Calculated properties

NaLuSiO4 (space group Pnma) / r2SCAN + SOC / spin-orbit-induced spin splitting in the valence band 0.00 meV / valence-band spin-splitting strength αv 0.00 eV Å / spin-splitting energy ΔE (CB) 0.00 meV / conduction-band spin-splitting coefficient α 0.00 eV Å
Ti3Pt (space group Pm-3n), Ca substituting for Ti, 1 in 24 / r2SCAN+SOC / density of electronic states g(E) within roughly 0.4 eV on either side of the Fermi level 1.204 states/eV per atom